PBEsol+DMFT at 600 K with a fixed double counting, paramagnetic run on HfMoMn₄ [F4̄3m], double counting: fixed, bands: pbesol, kelvin: 600 finished: paramagnet's gap by DMFT = 0.0 eV, mass enhancement by DMFT = 1.58, electronic heat capacity coefficient γ by DMFT, per formula unit = 32.2 mJ/(mol K²), paramagnet's largest lasting local moment along one axis by DMFT = 0.63 μB, largest instantaneous local moment along one axis by DMFT = 2.10 μB
DFT (r2SCAN) run on YNiAs2 [P4/nmm] finished: plasma frequency = 4.11 eV, rms Fermi velocity = 3.76 ×10⁵ m/s, resistivity times mean free path = 13.3 ×10⁻¹⁶ Ω m², lowest plasma frequency = 2.68 eV, highest plasma frequency = 4.67 eV, resistivity times mean free path along best axis = 10.4 ×10⁻¹⁶ Ω m²
DFT (r2SCAN) run on Ti2Pt2GaAl [P-6m2] finished: calculated band gap = 0.00 eV
DFT (r2SCAN) run on Ba₈Pd₈O₂₃ [P1̄], no spin finished: density = 6.42 g/cm³, cohesive energy = 4.59 eV/atom
hybrid DFT (HSE06) run on Tl₂CdGeS₄ (100) [I4̄2m], 7.7 Å film finished: surface electron affinity = 4.63 eV
Stillinger-Weber (force field) run on Cd₂Zn₄S₃Se₃ [Cm] finished: shear modulus (Hill average) = 31.74 GPa, Young's modulus (Hill average) = 82.42 GPa, highest zone-centre vibration of the computed cell = 439.8 cm⁻¹, Poisson's ratio (Hill average) = 0.298, longitudinal speed of sound in a polycrystal = 4.721 km/s, transverse speed of sound in a polycrystal = 2.531 km/s
DFT (r2SCAN) run on Y3Ag4Si4 [Immm] finished: nearest neighbours (Si–Si) = 2.45 Å, nearest neighbours (Ag–Si) = 2.55 Å, nearest neighbours (Y–Si) = 3.04 Å
hybrid DFT (HSE06) run on Li₃AlN₂ [Ia3̄], native aluminum interstitial (Alᵢ) (remark: further charges may be stable) finished: transition level above valence band (+1/0) = 4.08 eV, transition level below conduction band (+1/0) = 0.07 eV
DFT (r2SCAN) run on Co2NiCu3 [P3m1], (11-20) surface, 4.9 Å film finished: surface energy = 2.16 J/m2
DD-RSH-CAM run on Ag₂SiO₃ [P2₁2₁2₁], hydrogen interstitial (Hᵢ) finished: transition level above valence band (+1/0) = 3.06 eV, transition level below conduction band (+1/0) = 0.09 eV
DFT (r2SCAN) run on Co₃B (010) [Pnma], CoB-terminated, with Co beneath finished: work function = 4.77 eV
DFT (r2SCAN) run on TiAuGa [F4̄3m] finished: formation energy = -0.47 eV/atom